| compound | symmetry | functional | result |
|---|---|---|---|
| ordered Na1.5Li0.5PbO3 | C2/m, No. 12 | r²SCAN | m_e* 0.36 m_0 |
| ZrTaAs (zirconium tantalum arsenide) | Pnma, No. 62 | r²SCAN | density of states at the Fermi level 0.45 per eV per atom |
| MoPt12Cu3 | P4/mmm | r²SCAN | Mo local moment 0.28 μ_B |
| FeAsP | Pmn21 | r²SCAN | mean vibrational wavenumber of the Fe sublattice 289 cm⁻¹; mean vibrational wavenumber of the As sublattice 211 cm⁻¹; mean vibrational wavenumber of the P sublattice 344 cm⁻¹ |